{"formula": "tetragonal BaSrTi2O6", "sg": "#99", "xc": "PET-OMAD-S (machine-learned potential)", "unit cell volume (10 atoms) [Å³]": 122.4}
{"formula": "tetragonal HfZrTi2N4", "sg": "#123", "xc": "MACE-MPA-0 (machine-learned potential)", "unit cell volume [Å³]": 87.56, "number of atoms in the cell": 8}
{"formula": "SnSi6CGe6", "sg": "Cm", "xc": "r2SCAN", "unit cell volume [Å³]": 565.0, "number of formula units Z": 2, "volume per atom [Å³]": 20.18}
{"formula": "rhombohedral ZnSnBiSb", "sg": "#160", "xc": "r²SCAN+rVV10", "unit cell volume (hexagonal axes) [Å³]": 389.9, "number of formula units Z": 3}
{"formula": "tetragonal TaHfN", "sg": "#129", "xc": "PET-OMAD-S (machine-learned potential)", "unit cell volume (Z = 2) [Å³]": 84.88}
{"formula": "orthorhombic GaInBi2", "sg": "#40", "xc": "PET-OMAD-S (machine-learned potential)", "unit cell volume [Å³]": 1111, "number of formula units Z": 8}
{"formula": "Ba3SnO4", "sg": "Pmn21", "xc": "HSE06", "unit cell volume (Z = 2) [Å³]": 323.4}
{"formula": "HoCrO4Br", "sg": "C2/m", "xc": "r²SCAN+rVV10", "unit cell volume [Å³]": 449.1, "number of formula units Z": 4}
{"formula": "AlV3O9", "sg": "C2/c", "xc": "r2SCAN", "unit cell volume [Å³]": 756.1, "number of formula units Z": 4}
{"formula": "TaS2H", "sg": "R3m", "xc": "r²SCAN+D3(BJ)", "unit cell volume (hexagonal axes) [Å³]": 180.2, "number of formula units Z": 3, "volume per atom [Å³]": 15.02}
{"formula": "tetragonal Fe6Co2MnNi", "sg": "#99", "xc": "MACE-MPA-0 (machine-learned potential)", "unit cell volume (Z = 1) [Å³]": 116.3}
{"formula": "trigonal PbSi5", "sg": "#156", "xc": "LDA", "unit cell volume [Å³]": 135.2, "number of formula units Z": 1, "volume per atom [Å³]": 22.54}
{"formula": "cubic Sr2YNbO6", "sg": "#225", "xc": "r²SCAN+rVV10", "unit cell volume (Z = 4) [Å³]": 576.4}
{"formula": "tetragonal SiC", "sg": "#115", "xc": "r2SCAN", "unit cell volume (8 atoms) [Å³]": 84.43, "volume per atom [Å³]": 10.55}
{"formula": "chalcopyrite MgSiAs2", "sg": "#122", "xc": "PBEsol+D3(BJ)", "unit cell volume [Å³]": 362.8, "number of formula units Z": 4}
{"formula": "orthorhombic K2VF7", "sg": "#59", "xc": "PBE+U", "unit cell volume (Z = 2) [Å³]": 329.8}
{"formula": "hexagonal SmPtCd", "sg": "#189", "xc": "r2SCAN", "unit cell volume (Z = 3) [Å³]": 200.4, "volume per atom [Å³]": 22.27}
{"formula": "orthorhombic BaAu2PbTe4", "sg": "#23", "xc": "r2SCAN", "unit cell volume (Z = 2) [Å³]": 572.6}
{"formula": "trigonal CaNi2AgZn2", "sg": "#164", "xc": "r²SCAN+rVV10", "unit cell volume [Å³]": 97.86, "number of atoms in the cell": 6}
{"formula": "monoclinic MgBeZn2Se4", "sg": "#5", "xc": "PBEsol", "unit cell volume [Å³]": 348.2, "number of atoms in the cell": 16, "volume per atom [Å³]": 21.76}
{"formula": "K2MnCl6", "sg": "Fm-3m", "xc": "r²SCAN+U", "unit cell volume (Z = 4) [Å³]": 916.2}
{"formula": "cubic Nb3Mo", "sg": "#225", "xc": "r2SCAN", "unit cell volume (Z = 4) [Å³]": 276.6}
{"formula": "tetragonal Tl4PbTe3", "sg": "#140", "xc": "HSE06", "unit cell volume (Z = 4) [Å³]": 1064}
{"formula": "trigonal HfAl4C4", "sg": "#164", "xc": "r2SCAN", "unit cell volume [Å³]": 210.1, "number of formula units Z": 2, "volume per atom [Å³]": 11.67}